monoclinic Y6GaTe3S2 (#12) | r²SCAN+rVV10 | 11 component of the elastic stiffness tensor in Voigt notation 129 GPa | 12 component of the elastic stiffness tensor in Voigt notation 35.9 GPa | 13 component of the elastic stiffness tensor in Voigt notation 52.0 GPa | 22 component of the elastic stiffness tensor in Voigt notation 129 GPa | 23 component of the elastic stiffness tensor in Voigt notation 51.5 GPa | 33 component of the elastic stiffness tensor in Voigt notation 121 GPa
monoclinic MgMn2O4 (#9) | r²SCAN+U | 11 component of the elastic stiffness tensor in Voigt notation 256 GPa | 12 component of the elastic stiffness tensor in Voigt notation 118 GPa | 13 component of the elastic stiffness tensor in Voigt notation 103 GPa | 22 component of the elastic stiffness tensor in Voigt notation 273 GPa | 23 component of the elastic stiffness tensor in Voigt notation 110 GPa | 33 component of the elastic stiffness tensor in Voigt notation 287 GPa
tetragonal Ba9Ge4O (#87) | r²SCAN | 11 component of the elastic stiffness tensor in Voigt notation 41.2 GPa | 12 component of the elastic stiffness tensor in Voigt notation 14.9 GPa | 13 component of the elastic stiffness tensor in Voigt notation 19.2 GPa | 33 component of the elastic stiffness tensor in Voigt notation 56.4 GPa | 44 component of the elastic stiffness tensor in Voigt notation 16.9 GPa | 66 component of the elastic stiffness tensor in Voigt notation 15.5 GPa
orthorhombic LaMg5Ir2 (#71) | r²SCAN | 44 component of the elastic stiffness tensor in Voigt notation 17.4 GPa | 55 component of the elastic stiffness tensor in Voigt notation 29.7 GPa | 66 component of the elastic stiffness tensor in Voigt notation 51.6 GPa
monoclinic La5AuS4 (#12) | r²SCAN+rVV10 | 44 component of the elastic stiffness tensor in Voigt notation 29.7 GPa | 55 component of the elastic stiffness tensor in Voigt notation 39.8 GPa | 66 component of the elastic stiffness tensor in Voigt notation 51.3 GPa | 15 component of the elastic stiffness tensor in Voigt notation -8.3 GPa | 25 component of the elastic stiffness tensor in Voigt notation -14.8 GPa | 35 component of the elastic stiffness tensor in Voigt notation 20.3 GPa
AgAu4In (C2/m) | r²SCAN | 46 component of the elastic stiffness tensor in Voigt notation -7.6 GPa